DFT results

1. SnZnAsP (I212121), carbon replacing phosphorus (C_P): r2SCAN with HSE06 band edges transition level above valence band (0/-1) 0.02 eV, transition level below conduction band (0/-1) 1.12 eV
2. Ta3Ti (P4/mmm): DFT (r2SCAN) bulk modulus 166 GPa
3. NiSrO3 (P63mc): r2SCAN+U static dielectric constant 20
4. ZnPtRuMn (F-43m): DFT (r2SCAN) sizes of spin moments (with spin-orbit coupling, Mn) 3.63 μB
5. α-AlYbB4: DFT (r2SCAN) states at the Fermi level per eV per atom of its element (Yb 5d) 0.15, states at the Fermi level per eV per atom of its element (Yb 4f) 1.10, states at the Fermi level per eV per atom of its element (Al 3p) 0.045, states at the Fermi level per eV per atom of its element (B 2p) 0.12
6. Sn2Cu3Ni3 (Pmmm): DFT (PBEsol) lowest optical phonon at the zone centre (negative if imaginary) 96.53 cm⁻¹
7. TiTaIrNi5 (Pmm2): DFT (r2SCAN) longest distance from Ir to its first shell of neighbours 2.644 Å
8. WSrO4 (P4/nbm), chlorine replacing oxygen (Cl_O): r2SCAN with HSE06 band edges (remark: further charges may be stable) emission width at 300 K (hole capture at charge 0) 0.59 eV
9. AlNi2Ti (Fm-3m): DFT (r2SCAN) lowest optical phonon at the zone centre (negative if imaginary) 116.2 cm⁻¹
10. AgMoO6As (P212121): DFT (r2SCAN) volume 14 Å³ per atom
11. SrLiP (P63/mmc): r2SCAN shifted to the HSE06 gap calculated onset above band gap 0.13 eV, onset of direct absorption at 10 per μm 2.93 eV, direct absorption at 589 nm 0.00 per μm, efficiency of an ideal solar cell 0.5 μm thick by direct absorption 17.0 %
12. Rh4LaCaGe4 (P4/mmm): WC (remark: doubtful: it includes the strain energy of another functional's geometry) formation energy -0.9 eV per atom
13. anatase TiO2, migration of the copper interstitial, q = +1: hybrid DFT (HSE06) (remark: this method missed its lab check) migration barrier (in all three dimensions) 0.57 eV
14. FeNb4Si (I422): DFT (r2SCAN) largest spin moment within a sphere 1.90 μB
15. PdPt4Fe (P4/mmm), UUD spin structure: r2SCAN-L magnetic moment 0.2 μB per atom
16. MgCaSrAsP (Cmc21): r2SCAN+rVV10 mean on site force constant (Sr) 63 N/m, mean on site force constant (Ca) 89 N/m, mean on site force constant (Mg) 99 N/m, mean on site force constant (As) 101 N/m, mean on site force constant (P) 99 N/m
17. Rh (111) (Fm-3m)/B13C2 (0001) (R-3m): r2SCAN+rVV10 work of separation 4.58 J/m², shortest distance across 2.03 Å, contact potential 0.0697 eV
18. V4SnO12 (C2), holes in the valence band: HSE06 + SOC (remark: The holes are so heavy that they may hop rather than move in bands, which the calculation assumes) highest power factor over relaxation time (300 K) 4.9 ×10¹⁰ W/(m K² s), highest power factor over relaxation time (600 K) 5.0 ×10¹⁰ W/(m K² s), highest power factor over relaxation time (900 K) 5.9 ×10¹⁰ W/(m K² s)
19. Pd2SmAs2 (I4/mmm): DFT (r2SCAN) formation energy -0.9 eV per atom
20. Co5WTi6 (Cmmm): r2SCAN + SOC magnetic anisotropy energy 0.048 meV per magnetic atom, magnetic anisotropy field 2.7 T, magnetic hardness parameter 2.48, bound on the energy product 10 kJ/m³, spin magnetisation 0.22 T
21. PtP2S6 (C2): r2SCAN + SOC (remark: The undoped crystal's own electrons and holes change the coefficient by 10 μV/K or more up to 10¹⁸ per cm³ at 900 K, and the second set's often at heavier doping and lower temperature too. Those values hang on the gap, and on giving electrons and holes the same relaxation time. r2SCAN usually makes a gap too narrow. HSE06 gives these bands a gap of 1.85 eV) undoped carriers of each sign (600 K) 2.1e+15 per cm³, undoped carriers of each sign (900 K) 2.9e+17 per cm³
22. Sn2LiAs2 (R-3m): r2SCAN+rVV10 bulk modulus 42 GPa
23. Xe (Fmmm): LAK (remark: doubtful: it includes the strain energy of another functional's geometry) energy relative to the bcc structure 14.78 meV/atom
24. Bi3AuCu2Ba6 (Immm): PET-MAD-S 1.6 (machine-learned potential) lowest optical phonon at the zone centre (negative if imaginary) 22.11 cm⁻¹